{"compound": "Ca4EuO5", "space_group": "I4/m, tetragonal", "method": "r2SCAN", "net moment [μB/formula unit]": 7.0}
{"compound": "Co4CuIn3", "space_group": "P3m1", "method": "r2SCAN", "remark": "another spin order may be lower", "magnetic moment [μB/formula unit]": 6.80}
{"compound": "scheelite cerium(IV) germanate", "method": "HSE06", "total magnetic moment [μB per formula unit]": 0.00}
{"compound": "Sc2SnC MAX phase", "method": "r2SCAN+rVV10", "total spin moment per formula unit [μB]": 0.00}
{"compound": "Mg4NiIr", "space_group": "P4/mmm, tetragonal", "method": "r2SCAN", "total magnetic moment [μB/formula unit]": 0.00}
{"compound": "L12 PtNi3", "space_group": "Pm-3m, cubic", "method": "WC", "total magnetic moment [μB per formula unit]": 2.33}
{"compound": "Mn5Co6Si", "space_group": "Immm, orthorhombic", "method": "HSE06", "net moment [μB/formula unit]": 26.15}
{"compound": "Rb2PdCuF6", "space_group": "Fm-3m, cubic", "method": "LDA", "magnetic moment [μB per formula unit]": 0.00}
{"compound": "RbSr2Nb3O10", "space_group": "P4/mmm, tetragonal", "method": "r2SCAN", "total magnetic moment [μB per formula unit]": 0.00}
{"compound": "Sr3UPu2P6", "space_group": "C2/m, monoclinic", "method": "r2SCAN+rVV10", "net moment per formula unit [μB]": 0.00}
{"compound": "Co4PdCu", "space_group": "Cm, monoclinic", "method": "PBEsol", "remark": "another spin order may be lower", "magnetic moment [μB per formula unit]": 7.04}
{"compound": "T′-La438", "method": "r2SCAN+rVV10", "remark": "the magnetic order is undecided", "net magnetic moment [μB/formula unit]": 0.59}